We ran DFT-r2SCAN on tetragonal AlPd₂TiSr (I4̄m2, No. 119) and found that its conventional cell volume is 205.0 Å³ and its number of atoms in the cell is 10.
We ran vdW-DF-cx on SnCu (P6/mmm) and found that its unit-cell volume is 114.0 Å³ and its number of formula units Z is 3.
We ran DFT (LDA) on tetragonal AuNb₂ (I4/mcm, No. 140) and found that its cell volume is 211.7 Å³ and its number of formula units Z is 4.
When cubic Pd₂₀Mg₃Si₆ (Fm3̄m, No. 225) is calculated with DFT-r2SCAN, the unit cell volume is 1754 Å³, the number of formula units Z is 4 and the volume per atom is 15.12 Å³.
When Ta9As (Cmcm) is calculated with r²SCAN+rVV10, the conventional cell volume is 707.2 Å³, the number of atoms in the cell is 40 and the volume per atom is 17.68 Å³.
We ran r²SCAN+rVV10 on tetragonal CrCo₂S₄ (P4̄2m, No. 111) (remark: doubtful) and found that its volume of the conventional unit cell is 135.8 Å³ and its number of atoms in the cell is 7.
When Cs2Te4O9 (I-42d) is calculated with DFT-HSE06, the conventional cell volume is 2434 Å³ and the number of atoms in the cell is 120.
We ran rigid-ion Morse (force field) on orthorhombic SnSi₃O₈ (Cmmm, No. 65) and found that its volume of the conventional unit cell is 220.6 Å³ and its number of atoms in the cell is 24.
When monoclinic K₂SbBr₆ (P2₁/c, No. 14) is calculated with r²SCAN+rVV10, the unit cell volume (18 atoms) is 581.6 Å³.
When orthorhombic BeZnMgS₃ (Pca2₁, No. 29) is calculated with r²SCAN+rVV10, the unit cell volume is 442.6 Å³ and the number of atoms in the cell is 24.
We ran DFT-r2SCAN on tetragonal CdHgAg₄Ge₂S₈ (P4̄, No. 81) and found that its unit-cell volume is 370.1 Å³, its number of atoms in the cell is 16 and its volume per atom is 23.13 Å³.
We ran DFT-r2SCAN on tetragonal Pb₂CdGd₂ (P4/mbm, No. 127) and found that its cell volume is 282.3 Å³ and its number of formula units Z is 2.
We ran r²SCAN+rVV10 on monoclinic AuKI₃ (C2/m, No. 12) and found that its volume of the unit cell is 771.6 Å³ and its number of atoms in the cell is 20.
We ran r²SCAN+rVV10 on cubic RbKTe (F4̄3m, No. 216) and found that its unit cell volume (Z = 4) is 576.5 Å³.
We ran PET-OMat-S (machine-learned potential) on Zr2TiCo6Sn3 (Immm) and found that its unit cell volume (24 atoms) is 362.0 Å³ and its volume per atom is 15.08 Å³.
We ran DFT-r2SCAN on tetragonal Pt₅Mn₂Hf (I4/mmm, No. 139) and found that its cell volume V is 246.6 Å³ and its number of atoms in the cell is 16.
We ran mBEEF on tetragonal Sn₂CaSe₃ (I4/mmm, No. 139) and found that its cell volume (Z = 2) is 327.2 Å³.
We ran r²SCANh on orthorhombic Cu₂CsI₃ (Cmcm, No. 63) and found that its unit cell volume (24 atoms) is 860.4 Å³.
When orthorhombic AlCoMn (Imma, No. 74) is calculated with DFT-r2SCAN, the volume of the conventional unit cell (Z = 4) is 160.3 Å³.
When trigonal Rh₂SrS₆ (P3̄1m, No. 162) is calculated with r²SCAN-L, the unit-cell volume is 183.6 Å³ and the number of formula units Z is 1.
We ran r²SCAN+rVV10 on tetragonal HgCuAgGeSe₄ (I4̄, No. 82) and found that its unit-cell volume is 390.4 Å³ and its number of atoms in the cell is 16.
When defect chalcopyrite Ga₂CdTe₄ is calculated with r²SCANh, the unit cell volume (Z = 2) is 457.5 Å³.
We ran r²SCAN+rVV10 on Rb2KAu3Bi2 (R-3m) and found that its cell volume V (hexagonal axes, 24 atoms) is 778.3 Å³.
When rhombohedral BaNi₂As₂O₈ (R3̄, No. 148) is calculated with DFT-r2SCAN, the unit cell volume (hexagonal axes) is 502.7 Å³ and the number of atoms in the cell is 39.